First-principles data

Task: estimate the HSE06 with spin–orbit coupling result for p-type carriers in Li4NH (lithium nitride hydride) (I4_1/a, No. 88).
Answer: absolute Seebeck coefficient S(T = 600 K) at doping level N = 1e+18 cm⁻³ 816 μV K⁻¹, absolute Seebeck coefficient S(T = 600 K) at doping level N = 1e+19 cm⁻³ 618 μV K⁻¹, absolute Seebeck coefficient S(T = 600 K) at doping level N = 1e+20 cm⁻³ 419 μV K⁻¹ and absolute Seebeck coefficient S(T = 600 K) at doping level N = 1e+21 cm⁻³ 223 μV K⁻¹

Q: What does r²SCAN give for Cs2SnF4 (Cmcm, No. 63)?
A: The K/G is 1.51, the longitudinal sound velocity is 2.29 km/s, the shear wave velocity is 1.36 km/s, the mean acoustic wave velocity is 1.50 km/s, the TD is 151 K and the minimum lattice thermal conductivity κ_min is 0.32 W m-1 K-1.

Task: estimate the r2SCAN+rVV10 result for La2YSnN (P4/mmm, No. 123).
Answer: bulk modulus 82 GPa

Q: What does r2SCAN with HSE06 band edges give for an antimony-for-tin substitution in Ca6SnO8 (Fm-3m, No. 225)?
A: The unpaired-electron count n_unp at a net charge of +1 is 0.00, the unpaired-electron count n_unp at a net charge of 0 is 1 and the unpaired-electron count n_unp at a net charge of -1 is 0.00.